Computed values

| Crystal | Symmetry | System | Functional | Phonon-limited resistivity at 300 K in r2SCAN, with any correction for spin-orbit coupling [μΩ cm] | Mean free path of electrons at 300 K in r2SCAN, with any correction for spin-orbit coupling [nm] |
|---|---|---|---|---|---|
| Zr2As3Se | P4mm, no. 99 | spin-orbit: if heavy | phonons alone in r²SCAN, at 300 K | 21.02 | 10.5 |